First-principles data

Compound & Space group & Theory & Result \\
\hline
Pd2AsSe3 & P21 & r²SCAN & unit-cell volume 237.5 Å³; number of atoms in the cell 12 \\
Zn$_{3}$STe$_{2}$ & I$\bar{4}$m2, #119 & PBEsol+D3 & unit-cell volume 288.0 Å³; number of formula units Z 2 \\
gallium antimonate & I4$_{1}$md, #109 & r²SCAN & unit-cell volume (24 atoms) 258.0 Å³; volume per atom 10.75 Å³ \\
CdLiCsSe$_{2}$ & I$\bar{4}$m2, #119 & r²SCAN & unit-cell volume (Z = 2) 287.6 Å³ \\